1. InRuF6 (space group R-3, No. 148): r2SCAN and HSE06 electronic permittivity 2.56, ionic permittivity 2.75, refractive index 1.60, birefringence 0.023, reflectance below the gap 0.053, electronic polarisability 8.76 Å³ per formula unit
2. 8H-BaMnO3: hybrid DFT (HSE06) electronic permittivity 5.04, refractive index 2.25, birefringence 0.377, reflectance below the gap 0.147, electronic polarisability 9.01 Å³ per formula unit